- Ir4C (Pm-3m, no. 221): PET-OMat-S (machine-learned potential) cell volume (Z = 1) 67.51 Å³
- W2V3 (Fmmm): GGA-PBEsol cell volume (20 atoms) 281.9 Å³
- CsSbSe2 (P21/c, no. 14): optB86b-vdW cell volume 562.1 Å³, number of atoms in the cell 16, volume per atom 35.13 Å³
- Sn2PtPdS8 (P-1, no. 2): rVV10 cell volume (Z = 1) 257.3 Å³
- Al2TaTi (I4/mmm, no. 139): GGA-PBE cell volume (Z = 2) 131.3 Å³
- LiMg4In (Cmmm): r²SCAN cell volume (12 atoms) 258.5 Å³
- GaZn2CuTe4 (I-42m, no. 121): GGA-PBEsol cell volume (16 atoms) 437.1 Å³
- Ir2Ta (P2/m, no. 10): BEEF-vdW cell volume 93.58 Å³, number of formula units Z 2
- Ru2RhTa (P4/mmm, no. 123): PET-OMat-S (machine-learned potential) cell volume (Z = 1) 59.07 Å³
- MnAgS2 (R3m, no. 160): GGA-PBEsol cell volume (hexagonal axes, 12 atoms) 192.8 Å³
- C3Si5 (Amm2, no. 38): GGA-PBEsol cell volume (Z = 2) 195.6 Å³
- B6As (R-3m, no. 166): r2SCAN+rVV10 cell volume (hexagonal axes) 386.0 Å³, number of formula units Z 6
- Al4Fe2Be5 (C2/m, no. 12): rSCAN cell volume 244.3 Å³, number of atoms in the cell 22, volume per atom 11.10 Å³
- B2 ZnAg: revPBE cell volume 33.05 Å³, number of atoms in the cell 2
- CuPt6Hf (Fm-3m, no. 225): GGA-PBE cell volume 501.8 Å³, number of formula units Z 4, volume per atom 15.68 Å³
- CaGaAlSe4 (Cmcm): r2SCAN+rVV10 cell volume (Z = 4) 727.6 Å³
- ReTiSr2O6 (P4/mmm, no. 123): r2SCAN+U cell volume 122.3 Å³, number of atoms in the cell 10
- RbCsBr2F2 (I4mm, no. 107): GGA-PBEsol cell volume 338.6 Å³, number of atoms in the cell 12
- Mn3AlC (Pm-3m): GGA-PBEsol cell volume (Z = 1) 53.14 Å³, volume per atom 10.63 Å³
- Bi2SnNiO8 (C2/m, no. 12): GGA-PBE cell volume 330.7 Å³, number of atoms in the cell 24, volume per atom 13.78 Å³
- CaNF (P-1, no. 2): r²SCAN cell volume 82.62 Å³, number of atoms in the cell 6
- LiAlS2 (Pna21): r2SCAN+rVV10 cell volume 314.2 Å³, number of atoms in the cell 16, volume per atom 19.64 Å³
- Zn7S3Te4 (Imm2): HSE cell volume 695.6 Å³, number of atoms in the cell 28
- Mg2HgZnTe4 (I-42m): MACE-MPA-0 (machine-learned potential) cell volume (16 atoms) 544.8 Å³, volume per atom 34.05 Å³
- Ta2NbCo9 (P-3m1): PET-OMat-S (machine-learned potential) cell volume (Z = 1) 144.5 Å³
- Nb8Al2C3N3 (P-3m1): GGA-PBE cell volume (Z = 1) 205.4 Å³, volume per atom 12.83 Å³
- SnGe5Si2 (Pmm2, no. 25): GGA-PBEsol cell volume 186.9 Å³, number of atoms in the cell 8
- VTa2B6 (R-3m, no. 166): GGA-PBE cell volume (hexagonal axes, Z = 3) 238.6 Å³
- TaRu2In (Fm-3m): HSE cell volume (Z = 4) 251.1 Å³, volume per atom 15.69 Å³
- VNb2Si6 (C222, no. 21): revPBE cell volume 257.3 Å³, number of atoms in the cell 18
- Ta3TiN4 (Pm-3m, no. 221): r²SCAN cell volume (8 atoms) 82.96 Å³, volume per atom 10.37 Å³
- SnGaKS4 (I-4, no. 82): SevenNet-l3i5 (machine-learned potential) cell volume (Z = 2) 419.1 Å³